Calculated properties

formula & space group & theory & PDOS(E$_{F}$) of lanthanum 5d orbitals per eV per atom of La & PDOS(E$_{F}$) of lanthanum 4f orbitals per eV per atom of La & PDOS(E$_{F}$) of iridium 5d orbitals per eV per atom of Ir & PDOS(E$_{F}$) of platinum 5d orbitals per eV per atom of Pt \\
\hline
La6Ir2Pt & P-31m & r2SCAN & 0.81 & 0.077 & 0.10 & 0.11 \\